Calculated properties

SrCoO$_2$F (P2$_1$/m) by r²SCAN+U -> cell volume 253.0 Å³, number of atoms in the cell 20
CuIn$_2$BiSe$_2$ (I$\bar{4}$m2) by r2SCAN -> cell volume 346.2 Å³, number of formula units Z 2, volume per atom 28.85 Å³
antiperovskite Sc$_3$InC by AM05 -> cell volume (5 atoms) 91.51 Å³, volume per atom 18.30 Å³
YReCo$_4$ (F$\bar{4}$3m) by MACE-MPA-0 (machine-learned potential) -> cell volume 332.1 Å³, number of atoms in the cell 24
SrAg$_2$AlS$_4$ (I222) by r2SCAN -> cell volume (Z = 2) 347.0 Å³
Si$_2$GeC (Cm) by HSE06 -> cell volume 253.1 Å³, number of formula units Z 4, volume per atom 15.82 Å³
ScPtGe (Pnma) by r2SCAN -> cell volume (12 atoms) 208.3 Å³
Sn$_4$Ge$_2$SeS$_5$ (Cm) by PBEsol -> cell volume 543.9 Å³, number of formula units Z 2
Pt$_3$AgZn$_2$ (P4/mmm) by PET-OMAD-S (machine-learned potential) -> cell volume (6 atoms) 87.09 Å³
InAsO$_4$ (P3$_1$21) by PBEsol -> cell volume 271.2 Å³, number of formula units Z 3
NaCu$_7$O$_4$ (C2/m) by MACE-MPA-0 (machine-learned potential) -> cell volume (24 atoms) 335.2 Å³, volume per atom 13.97 Å³
Zn$_2$Ga$_2$Sn$_2$BiSb$_5$ (C2) by PBEsol -> cell volume (Z = 2) 738.8 Å³
Zr6Ru2PtSi6 (Immm) by PET-OMAD-S (machine-learned potential) -> cell volume (30 atoms) 494.8 Å³
NaNi2Al9 (P6/mmm) by r2SCAN -> cell volume 206.3 Å³, number of atoms in the cell 12, volume per atom 17.19 Å³
Pt2RhSc (P4/mmm) by optB88-vdW -> cell volume 63.05 Å³, number of atoms in the cell 4
TiO (P6$_3$/mmc) by PBEsol -> cell volume 37.40 Å³, number of atoms in the cell 4
Zr$_4$As$_3$PTe$_2$Se$_2$ (P1) by MACE-MPA-0 (machine-learned potential) -> cell volume 261.6 Å³, number of formula units Z 1, volume per atom 21.80 Å³
Hf$_2$S$_3$Se (P3m1) by MACE-MPA-0+D3(BJ) (machine-learned potential) -> cell volume 267.2 Å³, number of formula units Z 2, volume per atom 22.27 Å³
Mo$_2$Co$_2$Al (Immm) by LDA -> cell volume 128.3 Å³, number of formula units Z 2
CsSnP (P6$_3$mc) by PET-OMAD-S (machine-learned potential) -> cell volume 194.5 Å³, number of formula units Z 2
chalcopyrite CdSiAs$_2$ (I$\bar{4}$2d) by r²SCAN+rVV10 -> cell volume (Z = 4) 378.7 Å³
InAlN$_2$ (C2/m) by PBEsol -> cell volume (24 atoms) 255.0 Å³, volume per atom 10.63 Å³
Tl6SeI4 (P4/mnc) by SCAN -> cell volume 841.9 Å³, number of atoms in the cell 22
CaAlSi (P$\bar{6}$m2) by r2SCAN -> cell volume 200.4 Å³, number of formula units Z 3
GaAlNAs (P3m1) by PBEsol -> cell volume 64.23 Å³, number of atoms in the cell 4, volume per atom 16.06 Å³
TaNbWC$_3$ (I4mm) by LDA -> cell volume 125.8 Å³, number of atoms in the cell 12
BaAlBSnO$_6$ (R3) by r2SCAN -> cell volume (hexagonal axes) 420.2 Å³, number of atoms in the cell 30
NaLiSn$_2$I$_6$ (R3) by r²SCAN+rVV10 -> cell volume (hexagonal axes) 1122 Å³, number of formula units Z 3
YTa$_3$N$_6$ (R3) by r2SCAN -> cell volume (hexagonal axes) 364.5 Å³, number of atoms in the cell 30
Y-124 (Ba$_2$YCu$_4$O$_8$) by r²SCAN+U -> cell volume (30 atoms) 407.1 Å³, volume per atom 13.57 Å³
W$_2$Se$_2$IBr (P$\bar{4}$m2) by HSE06+D3 -> cell volume 522.7 Å³, number of formula units Z 4
SrLaAu$_2$P$_2$ (P$\bar{3}$m1) by WC -> cell volume 134.3 Å³, number of formula units Z 1